First-principles data

Calculations on Sc6Bi2P in P-62m, no. 189 with PBEsol yield a formation energy of -0.79 eV/atom.
With PBEsol, we obtain for Zn2GaNO2 in Cmc21, no. 36 a formation energy of -1.17 eV/atom.
Calculations on InGaTe in P3m1, no. 156 with r²SCAN+rVV10 yield a formation energy of -0.18 eV/atom.
With rev-vdW-DF2, we obtain for AgAlSTe in Cc, no. 9 a formation energy of -0.60 eV/atom.
Calculations on Zr7PtSi8 in Cm, no. 8 with TM (remark: doubtful: it includes the strain energy of another functional's geometry) yield a formation energy of -0.92 eV/atom.
With r2SCAN, we obtain for NbVPt2 in Cmmm, no. 65 a formation energy of -0.65 eV/atom.
Calculations on Hf2VPt in P4/mmm with r2SCAN yield a formation energy of -0.60 eV/atom.
Calculations on Al4Se3S in P3m1, no. 156 with LDA (remark: doubtful: it includes the strain energy of another functional's geometry) yield a formation energy of -0.74 eV/atom.
Calculations on Ga3Cd2 in R-3m, no. 166 with MACE-MPA-0 (machine-learned potential) yield a formation energy of 0.05 eV/atom.
Calculations on K3TlBr4 in I4/mmm, no. 139 with r²SCAN+rVV10 yield a formation energy of -1.72 eV/atom.
Calculations on CoSb2O6 in P42/mnm with optB88-vdW yield a formation energy of -1.41 eV/atom.
Calculations on Y5Rh3 in P-1, no. 2 with r2SCAN yield a formation energy of -0.72 eV/atom.
With MACE-MPA-0 (machine-learned potential), we obtain for BaMgAu2Zn in I-4m2, no. 119 a formation energy of -0.57 eV/atom.
Calculations on C4H8Br4O2Sn in Pbcn, no. 60 with r²SCAN+rVV10 yield a formation energy of -0.47 eV/atom.
With PET-OMat-S (machine-learned potential), we obtain for RhIn in P213 a formation energy of -0.29 eV/atom.
Calculations on Ac3PN5 in I4/mcm, no. 140 with r2SCAN yield a formation energy of -1.30 eV/atom.
Calculations on Y2CuGe4O12 in P-1, no. 2 with HSE06 yield a formation energy of -2.19 eV/atom.
Calculations on ScHf2Al3 in Imma, no. 74 with r2SCAN yield a formation energy of -0.40 eV/atom.
With r2SCAN, we obtain for V4CoRh4 in I4/mmm, no. 139 a formation energy of -0.29 eV/atom.
With LDA, we obtain for Mo6SnSi in P4/mmm (remark: doubtful: it includes the strain energy of another functional's geometry) a formation energy of 0.09 eV/atom.
With HSE06, we obtain for CsRbAu2Cl2F4 in Cm, no. 8 (remark: doubtful: it includes the strain energy of another functional's geometry) a formation energy of -1.58 eV/atom.
With r2SCAN, we obtain for CrMnGaC in P63mc, no. 186 a formation energy of -0.12 eV/atom.
With r²SCAN+rVV10, we obtain for MgH2 in P-3m1 a formation energy of -0.20 eV/atom. Experiment gives MgH2 (P42/mnm) a formation enthalpy of -75.3 kJ/mol, or -0.26 eV/atom (298.15 K).
Calculations on Tm3Al5O12 in Pm, no. 6 with r2SCAN yield a formation energy of -3.53 eV/atom.
With PBEsol, we obtain for BaAg2P2 in I4/mmm, no. 139 a formation energy of -0.50 eV/atom.
With r²SCANh, we obtain for Na3Si17 in Fd-3m, no. 227 a formation energy of 0.01 eV/atom.
With revTPSS, we obtain for Pb2Sn2MgCdTe6 in C2 (remark: doubtful: it includes the strain energy of another functional's geometry) a formation energy of -0.42 eV/atom.
Calculations on Ni4GaGe3 in Pm, no. 6 with PBEsol yield a formation energy of -0.37 eV/atom.
With r2SCAN, we obtain for Fe2Pt3 in Fdd2 a formation energy of -0.24 eV/atom.
With r²SCAN+U, we obtain for Cu2Ni2O5 in P2/c, no. 13 a formation energy of -0.95 eV/atom.
With r2SCAN, we obtain for MgGa2TiO6 in Pna21, no. 33 a formation energy of -2.66 eV/atom.
Calculations on Cs6SI4 in R-3c, no. 167 with r²SCAN+rVV10 yield a formation energy of -1.62 eV/atom.